r2SCAN+rVV10 predicts that Ba₂Bi₂Ca [Cmc2₁] (at 600 K) has a frequency ω at which the normalized cumulative κL reaches 50% of 24 cm⁻¹ and a frequency ω at which the normalized cumulative κL reaches 90% of 56 cm⁻¹.
r²SCAN gives MgSc2S4 [Fd-3m] (at 300 K) a frequency ω at which the normalized cumulative κL reaches 50% of 56 cm⁻¹ and a frequency ω at which the normalized cumulative κL reaches 90% of 161 cm⁻¹.
r2SCAN+rVV10 gives Al₄BaSe₇ [Pc] (at 300 K) a frequency ω at which the normalized cumulative κL reaches 50% of 79 cm⁻¹ and a frequency ω at which the normalized cumulative κL reaches 90% of 324 cm⁻¹.
r²SCAN predicts that InMnS₄Zn [Imma] (at 600 K) has a frequency ω at which the normalized cumulative κL reaches 50% of 39 cm⁻¹ and a frequency ω at which the normalized cumulative κL reaches 90% of 129 cm⁻¹.
r²SCAN predicts that CrCuS₄Sn [Imma] (at 600 K) has a frequency ω at which the normalized cumulative κL reaches 50% of 42 cm⁻¹ and a frequency ω at which the normalized cumulative κL reaches 90% of 98 cm⁻¹.
r²SCAN predicts that NOSe₂Tb₃ [C2/m] (at 300 K) has a frequency ω at which the normalized cumulative κL reaches 50% of 51 cm⁻¹ and a frequency ω at which the normalized cumulative κL reaches 90% of 144 cm⁻¹.
r2SCAN+rVV10 gives 1T-TiTe2 [P-3m1] (at 300 K) a frequency ω at which the normalized cumulative κL reaches 50% of 52 cm⁻¹ and a frequency ω at which the normalized cumulative κL reaches 90% of 99 cm⁻¹.
r²SCAN predicts that N₂SSr₄ [Cmcm] (at 300 K) has a frequency ω at which the normalized cumulative κL reaches 50% of 55 cm⁻¹ and a frequency ω at which the normalized cumulative κL reaches 90% of 172 cm⁻¹.